DFT results

1. B4NbV2 [Immm]: DFT (r2SCAN) minimum over directions of the phonon-limited resistivity ρ at 300 K (r2SCAN, with SOC correction if any) 11.27 μΩ cm